Computed values

Within DFT (r2SCAN), K3Sc3SeS2Te3 in Cm is found to have a volume of the unit cell of 673.0 Å³ and a number of formula units Z of 2.
Within r2SCAN+rVV10, NaCaIBr2 in P-1 is found to have a volume of the unit cell of 330.2 Å³ and a number of formula units Z of 2.
Within TPSS, CsCl-type RbI is found to have a volume of the unit cell (2 atoms) of 90.71 Å³.
Ga2ScB3N6 in P-62m was studied in r2SCAN+D3(BJ), where its volume of the unit cell equals 159.0 Å³, its number of formula units Z equals 1 and its volume per atom equals 13.25 Å³.
Within r2SCAN+rVV10, C12H15ClN2OS in P-1 is found to have a volume of the unit cell (64 atoms) of 646.4 Å³.
BaIrAl4Si2 in P4/mmm was studied in DFT (r2SCAN), where its volume of the unit cell (8 atoms) equals 153.4 Å³ and its volume per atom equals 19.17 Å³.
Within DFT (PBEsol), 3C-SiC in F-43m is found to have a volume of the unit cell of 82.56 Å³ and a number of formula units Z of 4.
HgZn2S2Se in R3m was studied in DFT (r2SCAN), where its volume of the unit cell (hexagonal axes) equals 406.4 Å³ and its number of atoms in the cell equals 18.
Sc2TiSiO7 in Cm was studied in PET-MAD-S 1.6 (machine-learned potential), where its volume of the unit cell equals 270.2 Å³ and its number of atoms in the cell equals 22.
Within r2SCAN+rVV10, Y4Al2O in I4/mmm is found to have a volume of the unit cell of 334.7 Å³ and a number of atoms in the cell of 14.
Within MACE-MPA-0 (machine-learned potential), Al2B2NAs3 in Cm is found to have a volume of the unit cell (16 atoms) of 267.1 Å³.
Within r2SCANh, Ba2B6O9(OH)4 in P21 is found to have a volume of the unit cell (Z = 2) of 494.0 Å³.
Ba4Zr3PbO12 in Im-3m was studied in DFT (PBE), where its volume of the unit cell (Z = 2) equals 625.7 Å³ and its volume per atom equals 15.64 Å³.
Within PBEsol+D3(BJ), PbHg2Te3 in P-3m1 is found to have a volume of the unit cell of 166.6 Å³ and a number of atoms in the cell of 6.
Within r2SCAN+rVV10, C24H28Nd2O26 in P-1 is found to have a volume of the unit cell of 758.4 Å³ and a number of atoms in the cell of 80.
SrMgOTe in P63mc was studied in DFT (r2SCAN), where its volume of the unit cell equals 198.9 Å³, its number of atoms in the cell equals 8 and its volume per atom equals 24.86 Å³.